Computed values

orthorhombic Mg$_{2}$BN$_{2}$Cl [Imm2]
functional: r²SCAN
total magnetic moment: 0.00 μB per formula unit

monoclinic LaYCl$_{6}$ [P2$_{1}$/m]
functional: r²SCAN
magnetic moment per formula unit: 0.00 μB

orthorhombic AlGe$_{4}$N$_{5}$ [Cmc2$_{1}$]
functional: r²SCAN
magnetic moment per formula unit: 0.00 μB

monoclinic Cs$_{4}$In$_{3}$AlTe$_{8}$ [Cc]
functional: r2SCAN+rVV10
total spin moment: 0.00 μB/formula unit